Calculated properties

With r2SCAN+rVV10, we obtain for Sr7Sb3O2 (space group I4/mmm) a plasma frequency ωp of 1.93 eV, a Fermi-surface rms average of vF of 3.74 ×10⁵ m/s, a ρλ of 52.2 ×10⁻¹⁶ Ω m², a lowest plasma frequency ωp of 0.99 eV, a largest intraband plasma frequency of 2.26 eV and an electrical resistivity times electron mean free path (ρ·λ) for transport along the best axis of 39.0 ×10⁻¹⁶ Ω m².

Calculations on Ir4CaGe2 (space group P4_2/mnm, no. 136) with r²SCAN yield a plasma frequency ωp of 3.21 eV, a Fermi-surface rms average of vF of 4.37 ×10⁵ m/s, a ρλ of 22.0 ×10⁻¹⁶ Ω m², a lowest plasma frequency ωp of 3.02 eV, a largest intraband plasma frequency of 3.57 eV and an electrical resistivity times electron mean free path (ρ·λ) for transport along the best axis of 17.0 ×10⁻¹⁶ Ω m².

Calculations on Al2Zn2Au5 (space group C2/m, no. 12) with r²SCAN yield a plasma frequency ωp of 7.01 eV, a Fermi-surface rms average of vF of 11.1 ×10⁵ m/s, a ρλ of 11.7 ×10⁻¹⁶ Ω m², a lowest plasma frequency ωp of 6.78 eV, a largest intraband plasma frequency of 7.38 eV and an electrical resistivity times electron mean free path (ρ·λ) for transport along the best axis of 10.8 ×10⁻¹⁶ Ω m².

With r²SCAN, we obtain for MoPd12Zn3 (space group P4/mmm) a plasma frequency ωp of 3.36 eV, a Fermi-surface rms average of vF of 2.98 ×10⁵ m/s, a ρλ of 16.0 ×10⁻¹⁶ Ω m², a lowest plasma frequency ωp of 1.94 eV, a largest intraband plasma frequency of 3.88 eV and an electrical resistivity times electron mean free path (ρ·λ) for transport along the best axis of 12.7 ×10⁻¹⁶ Ω m².

With r²SCAN, we obtain for Al4Au4Sr (space group I4/m, no. 87) a plasma frequency ωp of 3.28 eV, a Fermi-surface rms average of vF of 6.55 ×10⁵ m/s, a ρλ of 32.4 ×10⁻¹⁶ Ω m², a lowest plasma frequency ωp of 3.16 eV, a largest intraband plasma frequency of 3.50 eV and an electrical resistivity times electron mean free path (ρ·λ) for transport along the best axis of 30.4 ×10⁻¹⁶ Ω m².

Calculations on CuNiSrGe (space group R3m, no. 160) with r²SCAN yield a plasma frequency ωp of 4.84 eV, a Fermi-surface rms average of vF of 6.23 ×10⁵ m/s, a ρλ of 14.6 ×10⁻¹⁶ Ω m², a lowest plasma frequency ωp of 1.32 eV, a largest intraband plasma frequency of 5.86 eV and an electrical resistivity times electron mean free path (ρ·λ) for transport along the best axis of 10.1 ×10⁻¹⁶ Ω m².

With r²SCAN, we obtain for Ca3NiZn (space group C2/m) a plasma frequency ωp of 3.35 eV, a Fermi-surface rms average of vF of 4.29 ×10⁵ m/s, a ρλ of 20.7 ×10⁻¹⁶ Ω m², a lowest plasma frequency ωp of 2.32 eV, a largest intraband plasma frequency of 4.28 eV and an electrical resistivity times electron mean free path (ρ·λ) for transport along the best axis of 14.0 ×10⁻¹⁶ Ω m².

With r2SCAN+rVV10, we obtain for Rb4NaNp3S8 (space group R-3m) a plasma frequency ωp of 0.45 eV, a Fermi-surface rms average of vF of 0.95 ×10⁵ m/s, a ρλ of 261 ×10⁻¹⁶ Ω m², a lowest plasma frequency ωp of 0.08 eV, a largest intraband plasma frequency of 0.55 eV and an electrical resistivity times electron mean free path (ρ·λ) for transport along the best axis of 179 ×10⁻¹⁶ Ω m².

With r²SCAN, we obtain for PtIr2V (space group P4/mmm, no. 123) a plasma frequency ωp of 5.98 eV, a Fermi-surface rms average of vF of 5.34 ×10⁵ m/s, a ρλ of 8.05 ×10⁻¹⁶ Ω m², a lowest plasma frequency ωp of 5.98 eV, a largest intraband plasma frequency of 5.99 eV and an electrical resistivity times electron mean free path (ρ·λ) for transport along the best axis of 7.94 ×10⁻¹⁶ Ω m².

Calculations on Sn2AgPdBa (space group P4/nmm, no. 129) with r²SCAN yield a plasma frequency ωp of 4.65 eV, a Fermi-surface rms average of vF of 6.61 ×10⁵ m/s, a ρλ of 15.6 ×10⁻¹⁶ Ω m², a lowest plasma frequency ωp of 3.62 eV, a largest intraband plasma frequency of 5.09 eV and an electrical resistivity times electron mean free path (ρ·λ) for transport along the best axis of 13.0 ×10⁻¹⁶ Ω m².

With r2SCAN+rVV10, we obtain for TaCoSe4 (space group Pmn2_1, no. 31) a plasma frequency ωp of 0.49 eV, a Fermi-surface rms average of vF of 1.52 ×10⁵ m/s, a ρλ of 351 ×10⁻¹⁶ Ω m², a lowest plasma frequency ωp of 0.18 eV, a largest intraband plasma frequency of 0.75 eV and an electrical resistivity times electron mean free path (ρ·λ) for transport along the best axis of 161 ×10⁻¹⁶ Ω m².

With r²SCAN, we obtain for Ir6Y3P5 (space group Pmmn, no. 59) a plasma frequency ωp of 2.27 eV, a Fermi-surface rms average of vF of 3.09 ×10⁵ m/s, a ρλ of 31.9 ×10⁻¹⁶ Ω m², a lowest plasma frequency ωp of 0.99 eV, a largest intraband plasma frequency of 2.89 eV and an electrical resistivity times electron mean free path (ρ·λ) for transport along the best axis of 19.7 ×10⁻¹⁶ Ω m².